DFT results

At the DFT-r2SCAN level, hexagonal WCoP2 (P63/mmc) shows a calculated E_gap of 0.0 eV. According to DFT-r2SCAN, orthorhombic CsAu2F7 (Aea2) has a formation enthalpy of -1.6 eV/atom. At the r²SCAN+rVV10 level, cubic Be3As2 (Pn-3m) shows a mass density of 4.01 g/cm³, an energy relative to competing phases of 192 meV atom⁻¹ and an E_coh per atom of 3.54 eV/atom. According to PET-OMAD-S (machine-learned potential), tetragonal ordered In0.75Ga0.25N (P-4m2) has a compression modulus of 140 GPa.